Computed values

| formula | symmetry | case | method | remark | result |
|---|---|---|---|---|---|
| HfFe$_{2}$B$_{2}$ | No. 139 | - | r2SCAN | - | shear modulus G 145 GPa; Young's modulus 359 GPa; ν 0.24; density ρ 9.90 g/cm³; bulk modulus of elasticity 231 GPa; elastic anisotropy index Aᵁ 1.6 |
| Ti$_{3}$Rh$_{2}$IrGa$_{3}$ | No. 189 | - | r2SCAN | - | density of states at the Fermi level with spin-orbit coupling 0.39 per eV per atom |
| Li3Ni2Fe3O8 | P4332 | - | r2SCAN+U | - | ΔH$_{f}$ -1.76 eV/atom |
| half-Heusler MgCuSn | - | - | r2SCAN | - | magnetic moment 0.00 μB/atom |
| CuInHfS$_{4}$ | No. 74 | In-on-Hf antisite | HSE06 | - | trap level E$_{t}$ − E$_{v}$ (1−/0) 0.02 eV; trap depth E$_{c}$ − E$_{t}$ (1−/0) 1.28 eV |
| K$_{2}$Na(NH$_{2}$)$_{3}$ | No. 84 | mobile electrons | HSE06+SOC | - | S (300 K, doping 1e+18 cm⁻³) -400 μV/K; S (300 K, doping 1e+19 cm⁻³) -209 μV/K; S (300 K, doping 1e+20 cm⁻³) -68 μV/K |
| LiTlO2 | I41/amd | - | r2SCAN | - | ⟨q$_{Bader}$⟩(Li) 0.91 e; ⟨q$_{Bader}$⟩(Tl) 1.55 e; ⟨q$_{Bader}$⟩(O) -1.23 e |
| SnHfV$_{2}$S$_{8}$ | No. 10 | - | r2SCAN+D3(BJ) | - | minimum optical phonon frequency ω$_{min}$ at the Γ point (imaginary modes negative) -135.8 cm⁻¹ |
| α-Ga$_{2}$O$_{3}$ | - | (10$\bar{1}$1) face, O termination above Ga, from the bulk band edges | HSE06 | - | E$_{vac}$ − E$_{VBM}$ 9.11 eV |
| Sr$_{3}$Mg$_{6}$In$_{5}$ | No. 71 | - | r2SCAN | - | ⟨q$_{Bader}$⟩(Sr) 1.30 e; ⟨q$_{Bader}$⟩(Mg) 1.24 e; ⟨q$_{Bader}$⟩(In) -2.27 e |
| In$_{2}$Se$_{2}$S | No. 109 | vacant Se site, growth conditions giving the lowest defect formation energy | r2SCAN+rVV10 with HSE06 band edges | - | defect formation energy at the valence band maximum (q = +2) -0.12 eV; defect formation energy at the valence band maximum (q = +1) 1.02 eV; defect formation energy at the valence band maximum (q = 0) 1.27 eV; defect formation energy at the valence band maximum (q = -1) 3.26 eV; defect formation energy at the valence band maximum (q = -2) 5.34 eV |
| luzonite-type In$_{0.75}$Ga$_{0.25}$As | No. 215 | vacant Ga site | r2SCAN+rVV10 with HSE06 band edges | further charges may be stable | ZPL (h⁺ capture at q = -3) 0.32 eV; lattice relaxation energy for hole capture by the -3 charge state 0.09 eV; luminescence band maximum for radiative capture of a hole by the defect with charge -3 0.23 eV; PL band width W(300 K) for hole capture by the -3 state 0.16 eV |
| CeMgN$_{2}$ | No. 62 | - | r2SCAN | - | V$_{zz}$ at the Ce nucleus -11.0 ×10²¹ V/m²; η of the EFG at Ce 0.23; V$_{zz}$ at the Mg nucleus -1.03 ×10²¹ V/m²; η of the EFG at Mg 0.56; unsigned quadrupole coupling constant (QCC) of Mg 4.97 MHz; highest-frequency Mg NQR line 1.41 MHz |
| ErMn2Ge2 | I4/mmm | - | r2SCAN | - | ΔH$_{f}$ -0.56 eV/atom |
| ordered Sb$_{2}$Se$_{1.5}$S$_{1.5}$ | No. 11 | hole transport | HSE06+SOC | - | S (300 K, doping 1e+18 cm⁻³) 556 μV/K; S (300 K, doping 1e+19 cm⁻³) 359 μV/K; S (300 K, doping 1e+20 cm⁻³) 176 μV/K; S (300 K, doping 1e+21 cm⁻³) 60 μV/K |
| Cu$_{2}$Au$_{5}$In | No. 139 | - | r2SCAN | - | cell volume per atom 16.6 A^3/atom |
| Ni$_{5}$AlSb | No. 123 | - | r2SCAN | - | Sb 5p PDOS per atom integrated over occupied states 3.6; DOS-weighted average of E − E$_{F}$ over occupied Sb 5p states -4.23 eV |
| P63/mmc TaS2(0001) on P4/nmm Bi2OS2(001) | - | - | r2SCAN+rVV10 | this method failed a lab check: work of separation | work of separation 0.39 J m-2 |
| Ni(111) on a calcium hexaboride-structured LaB$_{6}$(111) substrate | - | - | r2SCAN+rVV10 | this method failed its lab check | work of separation 2.89 J m-2; work of adhesion (capped at twice the metal surface energy) 2.89 J m-2; equilibrium contact angle 80 degrees |
| Na$_{3}$GaRh$_{2}$O$_{6}$ | No. 12 | - | r2SCAN shifted to the HSE06 gap | - | long-wavelength refractive index 2.10; high-frequency dielectric constant 4.43; n(589 nm) 2.17; long-wavelength Δn 0.227; optical birefringence at 589 nm 0.259; Abbe number V$_{d}$ 23 |
| Ag$_{2}$HgSiSe$_{3}$S | No. 8 | - | r2SCAN and r2SCAN+rVV10 | - | largest component of the Pockels tensor 19.5 pm/V; maximum n³r 403 pm/V; largest electro-optic n³r normalised to the permittivity along the field 32.3 pm/V |
| Tl2Mn2InS6 | C2/m | - | HSE06 | - | calculated energy gap for one spin direction 1.82 eV |
| V$_{4}$Mo$_{2}$Al$_{3}$C$_{3}$ | No. 15 | - | r2SCAN | - | ⟨q$_{Bader}$⟩(V) 1.06 e; ⟨q$_{Bader}$⟩(Mo) 0.31 e; ⟨q$_{Bader}$⟩(Al) 0.03 e; ⟨q$_{Bader}$⟩(C) -1.65 e |
| VSe$_{2}$ | No. 160 | - | r2SCAN+rVV10 | - | exfoliation energy 21.72 meV Å⁻² |
| CuSb3(PO4)6 | R3 | at 300 K | r2SCAN | - | frequency ω at which the normalized cumulative κ$_{L}$ reaches 50% 58 cm⁻¹; frequency ω at which the normalized cumulative κ$_{L}$ reaches 90% 209 cm⁻¹ |
| TaPdGe$_{2}$ | No. 129 | - | PET-OMat-S (machine-learned potential) | - | minimum optical phonon frequency ω$_{min}$ at the Γ point (imaginary modes negative) 61.04 cm⁻¹ |
| Ba(OH)F | No. 31 | - | r2SCAN | - | V$_{zz}$ at the F nucleus 0.76 ×10²¹ V/m²; η of the EFG at F 0.02 |
| NaZn2AlTe4 | I-42m | - | r2SCAN+rVV10 | - | electron effective mass in the ab plane 0.16 m_e; electron effective mass along c 0.19 m_e |
| ordered Sn$_{0.25}$Ge$_{0.5}$Si$_{0.25}$Te$_{2}$ | No. 81 | - | LDA | - | ΔH$_{f}$ 0.03 eV/atom |
| Y$_{3}$Rh$_{7}$Ge$_{4}$ | No. 12 | - | r2SCAN | - | plasma frequency 2.45 eV; Fermi-surface rms average of v$_{F}$ 3.08 ×10⁵ m/s; ρλ 28.1 ×10⁻¹⁶ Ω m²; smallest principal plasma frequency 2.01 eV; maximum plasma energy ħω_p 2.99 eV; resistivity × MFP along the best axis 20.5 ×10⁻¹⁶ Ω m² |
| TiTa2NbS8 | P2/m | +1.8% shear strain between [100] and [001] | optB88-vdW | - | DOS within ~0.4 eV of E$_{F}$ 0.496 states/eV per atom |
| Ga$_{3}$PAs$_{2}$ | No. 6 | neutral Ga-on-As antisite (site 2 of 4), 24-atom cell, chemical potentials of the pure elements | PET-OMat-S+D3(BJ) (machine-learned potential) | - | E$_{form}$ 1.87 eV |